First-principles data

Ba2Bi2O2Te3 (C2/m) by r²SCAN+rVV10 => nearest neighbours (Bi–O) 2.11 Å, nearest neighbours (Ba–O) 2.63 Å, nearest neighbours (Bi–Te) 3.10 Å